Computed values

We ran r2SCAN on Sn2TaNbO7 [Cm] (+1% uniaxial strain along [001]) and found that its volume is 14.2 Å³ per atom. When BrCoLaNb2O7 [P4/mmm, No. 123] (-0.75% isotropic strain within the (001) plane) is calculated with r2SCAN, the volume is 14.8 Å³ per atom. We ran PET-OMat-S (machine-learned potential) on ZrMoVN3 [Imm2] and found that its volume is 10.7 Å³ per atom. We ran SevenNet-0 (machine-learned potential) on Mg2O3Zn [Cc, No. 9] and found that its volume is 12.3 Å³ per atom. We ran r2SCAN+rVV10 on Ni2Cu2Al3 [I4mm] (-1.2% biaxial strain in the (001) plane) and found that its volume is 11.9 Å³ per atom. When Cu2MgMn4(PO4)6 [P1] is calculated with r2SCAN+U, the volume is 11.9 Å³ per atom. When BiIn3Te6 [P21/m, No. 11] is calculated with r2SCAN+rVV10, the volume is 32.9 Å³ per atom. When BrCl5In2V [I4mm, No. 107] is calculated with PET-OMat-S (machine-learned potential), the volume is 29.2 Å³ per atom. When Br5Hg5Sb2 [P-1, No. 2] is calculated with r2SCAN+rVV10, the volume is 30.1 Å³ per atom. When GaInO6Te [P-31c, No. 163] is calculated with r2SCAN, the volume is 11.4 Å³ per atom. We ran r2SCAN on La3Pt8Sb [R3m, No. 160] and found that its volume is 20.2 Å³ per atom. When Ta3W2 [I4/mmm, No. 139] is calculated with r2SCAN+rVV10, the volume is 16.9 Å³ per atom.